Computed values

In the lab, the interface of ZnTe with CdSe shows a valence band offset of 0.7 eV (ZnTe's edge is the higher, derived from conduction offset and gaps). With r²SCAN+rVV10 with HSE06 band edges, we obtain for F-43m ZnTe(100) on F-43m CdSe(100), fit 3 a valence band discontinuity ΔEv (positive if higher in ZnTe) of 0.82 eV.
With r²SCAN+rVV10 with HSE06 band edges, we obtain for tetragonal ZnGeP2 (101) on a tetragonal ZnGeAs2 (101) substrate, coincidence cell 2 (remark: not checked against measurements) a valence band discontinuity ΔEv (positive if higher in ZnGeP2) of -0.54 eV and a conduction band discontinuity ΔEc (positive if higher in ZnGeP2) of 0.30 eV.
With r²SCAN+rVV10 with HSE06 band edges, we obtain for cubic Lu2Ti2O7 (110) on a cubic AgCl (110) substrate a valence band discontinuity ΔEv (positive if higher in Lu2Ti2O7) of -1.60 eV and a conduction band discontinuity ΔEc (positive if higher in Lu2Ti2O7) of 0.31 eV.
With r²SCAN+rVV10, we obtain for cubic InAs (110) on a chalcopyrite CuAlTe2 (110) substrate, coincidence cell 3 (remark: this method missed its lab check) a valence band discontinuity ΔEv (positive if higher in InAs) of -0.22 eV and a conduction band discontinuity ΔEc (positive if higher in InAs) of -1.75 eV.
With r²SCAN+rVV10 with HSE06 band edges, we obtain for cubic GaAs (110) on a cubic SrZrO3 (100) substrate, coincidence cell 3 a valence band discontinuity ΔEv (positive if higher in GaAs) of 2.53 eV and a conduction band discontinuity ΔEc (positive if higher in GaAs) of -1.01 eV.
Calculations on tetragonal AgInSe2 (101) on a tetragonal AgInS2 (101) substrate with r²SCAN+rVV10 with HSE06 band edges (remark: not checked against measurements) yield a valence band discontinuity ΔEv (positive if higher in AgInSe2) of 0.36 eV and a conduction band discontinuity ΔEc (positive if higher in AgInSe2) of -0.21 eV.
With r²SCAN+rVV10 with HSE06 band edges, we obtain for monoclinic YNbO4 (22-1) on a cubic CaF2 (111) substrate a valence band discontinuity ΔEv (positive if higher in YNbO4) of 1.56 eV and a conduction band discontinuity ΔEc (positive if higher in YNbO4) of -2.75 eV.
Calculations on cotunnite-type BaH2 (001) on a cubic Rb2PtCl6 (111) substrate with r²SCAN+rVV10 with HSE06 band edges yield a valence band discontinuity ΔEv (positive if higher in BaH2) of 2.23 eV and a conduction band discontinuity ΔEc (positive if higher in BaH2) of 3.09 eV.
With r²SCAN+rVV10 with HSE06 band edges, we obtain for orthorhombic Sc2Se3 (001) on a cubic GaSb (110) substrate a valence band discontinuity ΔEv (positive if higher in Sc2Se3) of -1.10 eV and a conduction band discontinuity ΔEc (positive if higher in Sc2Se3) of -0.46 eV.
Calculations on F-43m GaP(110) on P-4m2 Si3Ge(112) [diamond structure (110)], fit 3 with r²SCAN+rVV10 with HSE06 band edges (remark: this method missed its lab check) yield a valence band discontinuity ΔEv (positive if higher in GaP) of -0.65 eV and a conduction band discontinuity ΔEc (positive if higher in GaP) of 0.74 eV.
With r²SCAN+rVV10 with HSE06 band edges, we obtain for P4mm PbTiO3(100) on Pm-3m CsBr(110) a valence band discontinuity ΔEv (positive if higher in PbTiO3) of 0.805 eV and a conduction band discontinuity ΔEc (positive if higher in PbTiO3) of -1.90 eV.
With r²SCAN+rVV10 with HSE06 band edges, we obtain for Pnma Sr2Si(001) on P21 AsS2(100) a valence band discontinuity ΔEv (positive if higher in Sr2Si) of 1.07 eV and a conduction band discontinuity ΔEc (positive if higher in Sr2Si) of -0.186 eV.
Calculations on ε-GaSe (0001) on a cubic MgSe (100) substrate with r²SCAN+rVV10 with HSE06 band edges yield a valence band discontinuity ΔEv (positive if higher in GaSe) of 0.0139 eV and a conduction band discontinuity ΔEc (positive if higher in GaSe) of -0.742 eV.
With r²SCAN+rVV10 with HSE06 band edges, we obtain for trigonal CaMg2N2 (0001) on a tetragonal MgF2 (100) substrate a valence band discontinuity ΔEv (positive if higher in CaMg2N2) of 6.23 eV and a conduction band discontinuity ΔEc (positive if higher in CaMg2N2) of -0.0943 eV.
With r²SCAN+rVV10 with HSE06 band edges, we obtain for tetragonal TlInSe2 (211) on a B1 MgO (100) substrate a valence band discontinuity ΔEv (positive if higher in TlInSe2) of 2.25 eV and a conduction band discontinuity ΔEc (positive if higher in TlInSe2) of -3.50 eV.
With r²SCAN+rVV10 with HSE06 band edges, we obtain for rhombohedral GeTe (11-20) on a Nowotny–Juza LiZnN (110) substrate a valence band discontinuity ΔEv (positive if higher in GeTe) of 1.22 eV.
With r²SCAN+rVV10, we obtain for I-42d CdSnAs2(101) on I-42d ZnSnAs2(101), fit 2 (remark: not checked against measurements) a valence band discontinuity ΔEv (positive if higher in CdSnAs2) of -0.07 eV and a conduction band discontinuity ΔEc (positive if higher in CdSnAs2) of -0.35 eV.
Calculations on monoclinic BaTi2O5 (10-1) on an orthorhombic BaMgF4 (010) substrate with r²SCAN+rVV10 with HSE06 band edges yield a valence band discontinuity ΔEv (positive if higher in BaTi2O5) of 3.06 eV and a conduction band discontinuity ΔEc (positive if higher in BaTi2O5) of -2.84 eV.
Calculations on α-GaGeTe (0001) on an anosovite-type Ta3N5 (001) substrate with r²SCAN+rVV10 with HSE06 band edges yield a valence band discontinuity ΔEv (positive if higher in GaGeTe) of 0.40 eV and a conduction band discontinuity ΔEc (positive if higher in GaGeTe) of -1.03 eV.
Calculations on I-42d CuInSe2(103) on I-42d CuAlSe2(103), fit 2 with HSE06 (remark: not checked against measurements) yield a valence band discontinuity ΔEv (positive if higher in CuInSe2) of 0.21 eV and a conduction band discontinuity ΔEc (positive if higher in CuInSe2) of -1.36 eV.
With r²SCAN+rVV10 with HSE06 band edges, we obtain for zinc-blende AgI (110) on a cubic MgSe2 (100) substrate, coincidence cell 3 a valence band discontinuity ΔEv (positive if higher in AgI) of 0.0373 eV and a conduction band discontinuity ΔEc (positive if higher in AgI) of -0.352 eV.
Calculations on orthorhombic SrN6 (113) on an orthorhombic Gd3NbO7 (111) substrate with r²SCAN+rVV10 with HSE06 band edges (remark: 4f levels left out) yield a valence band discontinuity ΔEv (positive if higher in SrN6) of 0.93 eV and a conduction band discontinuity ΔEc (positive if higher in SrN6) of 1.59 eV.
With r²SCAN+rVV10 with HSE06 band edges, we obtain for cubic AlP (110) on a wurtz-stannite AgCd2GaS4 (100) substrate a valence band discontinuity ΔEv (positive if higher in AlP) of 0.07 eV and a conduction band discontinuity ΔEc (positive if higher in AlP) of 0.11 eV.
Calculations on monoclinic As2Te3 (100) on a tetragonal NdOBr (001) substrate with r²SCAN+rVV10 with HSE06 band edges (remark: 4f levels left out) yield a valence band discontinuity ΔEv (positive if higher in As2Te3) of 2.75 eV and a conduction band discontinuity ΔEc (positive if higher in As2Te3) of -2.08 eV.
Calculations on tetragonal TlSe (100) on an orthorhombic Pb2OClF (001) substrate with r²SCAN+rVV10 with HSE06 band edges yield a valence band discontinuity ΔEv (positive if higher in TlSe) of 1.53 eV and a conduction band discontinuity ΔEc (positive if higher in TlSe) of -1.28 eV.
Calculations on cubic Cu3NbSe4 (110) on an orthorhombic BaB2Se6 (001) substrate with r²SCAN+rVV10 with HSE06 band edges yield a valence band discontinuity ΔEv (positive if higher in Cu3NbSe4) of 0.14 eV and a conduction band discontinuity ΔEc (positive if higher in Cu3NbSe4) of -0.30 eV.